As measured, La2(CN2)3 (phase not stated) has a formation enthalpy of -229 kcal/mol (298 K). Within r2SCAN+rVV10, La<sub>2</sub>(CN<sub>2</sub>)<sub>3</sub> (space group No. 15) is found to have a formation energy of -0.9 eV/atom.
LaFe<sub>2</sub>Sn (space group No. 194) was studied in r2SCAN (remark: doubtful), where its formation energy equals 0.0 eV/atom.